Crystal	Space group	Case	Functional	Energy of formation for net charge 0 with the electron chemical potential at the VBM [eV]	Energy of formation for net charge -1 with the electron chemical potential at the VBM [eV]	Energy of formation for net charge -2 with the electron chemical potential at the VBM [eV]	Energy of formation for net charge -3 with the electron chemical potential at the VBM [eV]
Y4C7	P2_1/c	vacant Y site, lattice site 4e (0.12, 0.04, 0.38), growth environment where the defect forms most readily	r²SCAN with HSE06 band edges	6.17	6.17	6.21	6.28